Simulation summary

At the r2SCAN+D4 level, V2Te4O13 (P21/c, No. 14) shows a volume of the unit cell of 1126 Å³ and a number of formula units Z of 4.
At the rev-vdW-DF2 level, Pt3S2Se4 (P3m1) shows a unit cell volume of 181.6 Å³ and a number of formula units Z of 1.
According to r²SCAN, dimolybdenum nitride (Mo2N) (Pmmn, No. 59) has a unit cell volume (Z = 2) of 71.70 Å³ and a volume per atom of 11.95 Å³.
At the PET-MAD-S 1.6 (machine-learned potential) level, Sc3AlIn2F14 (Imm2, No. 44) shows a unit cell volume of 541.1 Å³ and a number of atoms in the cell of 40.
According to r²SCAN, Cu2ZnGeSe2S2 (C2, No. 5) has a unit cell volume of 321.2 Å³ and a number of atoms in the cell of 16.
According to HSE, cesium metatitanate (Cs2TiO3) (Cmcm, No. 63) has a volume of the conventional unit cell (24 atoms) of 566.2 Å³.
At the r²SCAN level, Zr3Nb6Ge2C7 (R-3m, No. 166) shows a volume of the conventional unit cell (hexagonal axes, 54 atoms) of 713.9 Å³.
According to HSE12, Rh2PbAs (Pmc21, No. 26) has a cell volume V (Z = 2) of 141.6 Å³ and a volume per atom of 17.70 Å³.
At the GGA-PBEsol level, Fe3Pt2 (I4/mmm) shows a unit cell volume of 128.5 Å³ and a number of atoms in the cell of 10.
At the r²SCAN level, TiGaH6 (R-3m, No. 166) shows a conventional cell volume (hexagonal axes) of 155.4 Å³ and a number of atoms in the cell of 24.
According to r²SCAN, MgPt3(SO4)6 (R3, No. 146) has a volume of the conventional unit cell (hexagonal axes, Z = 3) of 1317 Å³ and a volume per atom of 12.91 Å³.
At the GGA-PBEsol level, Ti3Ni4 (I4/mmm, No. 139) shows a cell volume V (14 atoms) of 177.2 Å³ and a volume per atom of 12.66 Å³.
At the r²SCAN level, NiAs-type scandium monotelluride (P63/mmc, No. 194) shows a cell volume V (4 atoms) of 102.8 Å³ and a volume per atom of 25.70 Å³.
According to PBEsol+D3(BJ), ordered Mg0.5Zn0.5S0.25Se0.75 (Pmm2, No. 25) has a cell volume V of 186.3 Å³ and a number of atoms in the cell of 8.
According to HSE, RbIn2TlSe4 (P-6m2) has a volume of the conventional unit cell of 224.0 Å³ and a number of formula units Z of 1.
At the GGA-PBEsol level, SrPd2Al (Pmmn, No. 59) shows a conventional cell volume of 172.9 Å³, a number of atoms in the cell of 8 and a volume per atom of 21.61 Å³.